First-principles data

Li$_{7}$SbO$_{6}$ (#146) | r²SCAN | Δa/a (%) per 1% ΔV/V 0.35 | linear strain along c (%) per 1% increase in volume 0.30
Ce$_{2}$Ni$_{4}$GeSi$_{3}$ (#115) | r²SCAN | formation enthalpy -0.8 eV atom⁻¹